Simulation summary

Task: estimate the rVV10 result for PdTe (R-3m).
Answer: unit cell volume (hexagonal axes, 12 atoms) 288.9 Å³

Task: estimate the r2SCAN result for SnSr2O2S2 (C2/m).
Answer: unit cell volume 280.3 Å³ and number of atoms in the cell 14

Q: What does r2SCAN+rVV10 give for ZrCuTlTe3 (Cmcm)?
A: The unit cell volume is 670.1 Å³, the number of atoms in the cell is 24 and the volume per atom is 27.92 Å³.

Q: What does r2SCAN give for MoTiGe2Si2 (F222)?
A: The unit cell volume is 349.6 Å³ and the number of formula units Z is 4.

Q: What does PET-OMAD-S (machine-learned potential) give for Sn2CdMgSb4 (I-4)?
A: The unit cell volume is 1645 Å³, the number of formula units Z is 6 and the volume per atom is 34.28 Å³.

Q: What does MS0 give for Ca4Sr2Te3Se3 (C2/m)?
A: The unit cell volume (Z = 2) is 755.4 Å³ and the volume per atom is 31.47 Å³.

Task: estimate the r2SCAN result for Pm2SiO4Se (Pbcm).
Answer: unit cell volume 483.8 Å³ and number of formula units Z 4

Task: estimate the rev-vdW-DF2 result for Sb4O2S2TeSe (P1).
Answer: unit cell volume (10 atoms) 237.1 Å³

Task: estimate the OFR2 result for Ag2CuZn (P4mm).
Answer: unit cell volume (4 atoms) 58.36 Å³

Q: What does PBEsol give for ZnCu2GeSe4 (Aem2)?
A: The unit cell volume (Z = 4) is 689.0 Å³.

Q: What does optB88-vdW give for Ga2H2IBr3 (P3m1)?
A: The unit cell volume is 169.8 Å³ and the number of atoms in the cell is 8.

Q: What does MACE-MPA-0 (machine-learned potential) give for ZnPt2Sc3 (P4/mmm)?
A: The unit cell volume is 108.4 Å³ and the number of atoms in the cell is 6.

Task: estimate the PBE0 result for HgBa2S5 (Pnma).
Answer: unit cell volume 902.4 Å³ and number of atoms in the cell 32

Q: What does LDA give for 1T-TiSe2?
A: The unit cell volume (Z = 1) is 60.29 Å³.

Task: estimate the rVV10 result for Pt2ZrS2Se4 (P3m1).
Answer: unit cell volume 200.9 Å³ and number of atoms in the cell 9

Q: What does r2SCAN give for CuLi2SiO4 (I-42m)?
A: The unit cell volume (Z = 2) is 159.4 Å³ and the volume per atom is 9.960 Å³.